Computed values

We ran r2SCAN+U on PuVO5 (C2/c, monoclinic) and found that its mean Bader charge (Pu) is 2.75 e, its mean Bader charge (V) is 2.31 e and its mean Bader charge (O) is -1.01 e. We ran r2SCAN meta-GGA on MoSi2-type FeAl2 and found that its interband ε2 (3 eV) is 28 and its interband ε2 (5 eV) is 17. When a neutral Ga vacancy (VGa) (site 2 of 3) in ordered In0.25Ga0.75As (P3m1, trigonal) (pure-element reservoirs, 32-atom supercell) is calculated with PBEsol+D3 (remark: doubtful: it includes the strain energy of another functional's geometry), the formation energy is 3.2 eV. We ran r2SCAN+rVV10 on K2NbBr4F2 (C2/m, monoclinic) and found that its electrons per atom (filled shells, K 3p) is 6.0, its band centre from the valence band top (filled shells, K 3p) is -13.57 eV, its electrons per atom (filled shells, Nb 4d) is 3.0, its band centre from the valence band top (filled shells, Nb 4d) is -3.88 eV, its electrons per atom (filled shells, Br 4p) is 5.5 and its band centre from the valence band top (filled shells, Br 4p) is -2.90 eV.